{"formula": "ZrCoSi", "sg": "P4/nmm", "xc": "PBEsol+DMFT", "Sommerfeld constant [mJ/(mol K²)]": 7.872}
{"formula": "RhAgCu4", "sg": "P4/mmm", "xc": "PBEsol+DMFT", "Sommerfeld constant [mJ/(mol K²)]": 11.544}
{"formula": "CuPtNi₇", "sg": "Fmm2", "xc": "PBEsol+DMFT", "Sommerfeld constant [mJ/(mol K²)]": 147.15}
{"formula": "RhNi2Te6", "sg": "P-31m", "case": "(10-10) surface, 5.8 Å film", "xc": "PBEsol+DMFT", "Sommerfeld constant [mJ/(mol K²)]": 26.676}
{"formula": "Pt₆Rh₂Ru", "sg": "C2/m", "xc": "PBEsol+DMFT", "Sommerfeld constant [mJ/(mol K²)]": 42.201}
{"formula": "TiPrGe (100)", "sg": "P4/nmm", "case": "8.0-Å-thick slab", "xc": "PBEsol+DMFT", "Sommerfeld constant [mJ/(mol K²)]": 10.284}
{"formula": "InNiBi", "sg": "F-43m", "case": "on the lattice of InNiSb", "xc": "PBEsol+DMFT", "Sommerfeld constant [mJ/(mol K²)]": 3.000}
{"formula": "Al₂NiHf₆", "sg": "P6̄2m", "xc": "PBEsol+DMFT", "Sommerfeld constant [mJ/(mol K²)]": 21.888}
{"formula": "MoWSn₂Se₈", "sg": "P3m1", "xc": "PBEsol+DMFT", "Sommerfeld constant [mJ/(mol K²)]": 5.62}
{"formula": "NiCo₂Mo", "sg": "I4̄m2", "xc": "PBEsol+DMFT", "Sommerfeld constant [mJ/(mol K²)]": 20.312}
{"formula": "Ir2Ni12CuAg", "sg": "Cmmm", "xc": "PBEsol+DMFT", "Sommerfeld constant [mJ/(mol K²)]": 143.36}
{"formula": "Ni₄PdCo", "sg": "Cmmm", "case": "(001) plane strained biaxially by +1.5%", "xc": "PBEsol+DMFT", "Sommerfeld constant [mJ/(mol K²)]": 165.30}
{"formula": "Ni₂YLa₂", "sg": "Cmmm", "xc": "PBEsol+DMFT", "Sommerfeld constant [mJ/(mol K²)]": 11.475}
{"formula": "CuS", "sg": "P6₃/mmc", "xc": "PBEsol+DMFT", "Sommerfeld constant [mJ/(mol K²)]": 3.340}
{"formula": "Co₂Mn₂YLaP₄", "sg": "C222", "xc": "PBEsol+DMFT", "Sommerfeld constant [mJ/(mol K²)]": 14.28}
{"formula": "La3Fe2O3P2", "sg": "I4/mmm", "case": "+1.5% shear strain between [100] and [001]", "xc": "PBEsol+DMFT", "Sommerfeld constant [mJ/(mol K²)]": 14.38}